Computed values

Compound	Space group	Case	Functional	Remark	Result
Mn₃WSc₂	C2/m, monoclinic	(110)-oriented surface, outermost layer Mn, subsurface Sc	r²SCAN	-	electron work function 3.41 eV
an amorphous solid of 66.7% SiO2, 33.3% PbO by moles	-	-	r²SCAN+rVV10	a learned potential made the glass	Cahill-Pohl lower limit to the thermal conductivity at 300 K 0.63 W/mK; Cahill minimum lattice thermal conductivity κ_min at high temperature 0.66 W/mK; longitudinal acoustic velocity 3.49 km/s; shear sound velocity 1.98 km/s